## A15 Mo3Si [Pm-3n], at 600 K
DFT-r2SCAN results
median mean free path of heat-carrying phonons: 44 nm
median phonon group velocity (heat-carrying modes): 3.6 km s⁻¹
median heat-carrier lifetime: 11 ps

## B1 CaO, at a temperature of 600 K
DFT-r2SCAN results
median mean free path of heat-carrying phonons: 13 nm
median phonon group velocity (heat-carrying modes): 4.6 km s⁻¹
median heat-carrier lifetime: 2.8 ps

## ScAsS3 [Pnma], at 600 K
r2SCAN+rVV10 results
median mean free path of heat-carrying phonons: 7.0 nm
median phonon group velocity (heat-carrying modes): 2.2 km s⁻¹
median heat-carrier lifetime: 3.1 ps

## NaAcS2 [I4_1/amd], at a temperature of 300 K
r2SCAN+rVV10 results
median mean free path of heat-carrying phonons: 48 nm
median phonon group velocity (heat-carrying modes): 1.9 km s⁻¹
median heat-carrier lifetime: 17 ps

## YBiMg2O6 [R3], at a temperature of 300 K
DFT-r2SCAN results
median mean free path of heat-carrying phonons: 59 nm
median phonon group velocity (heat-carrying modes): 3.2 km s⁻¹
median heat-carrier lifetime: 17 ps

## KCeSiS4 [P2_1], at a temperature of 300 K
r2SCAN+rVV10 results
median mean free path of heat-carrying phonons: 15 nm
median phonon group velocity (heat-carrying modes): 2.0 km s⁻¹
median heat-carrier lifetime: 6.3 ps

## KSbO3 [Fd-3m], at 300 K
DFT-r2SCAN results
median mean free path of heat-carrying phonons: 8.6 nm
median phonon group velocity (heat-carrying modes): 2.7 km s⁻¹
median heat-carrier lifetime: 2.8 ps

## Cu2FeGeS4 [I-42m], at a temperature of 600 K
DFT-r2SCAN results
median mean free path of heat-carrying phonons: 70 nm
median phonon group velocity (heat-carrying modes): 2.7 km s⁻¹
median heat-carrier lifetime: 27 ps

## beta-MgCl2 [P-3m1], at 300 K
r2SCAN+rVV10 results
median mean free path of heat-carrying phonons: 16 nm
median phonon group velocity (heat-carrying modes): 3.1 km s⁻¹
median heat-carrier lifetime: 4.4 ps

## YCuSe2 [P3m1], at 300 K
DFT-r2SCAN results
median mean free path of heat-carrying phonons: 65 nm
median phonon group velocity (heat-carrying modes): 2.2 km s⁻¹
median heat-carrier lifetime: 26 ps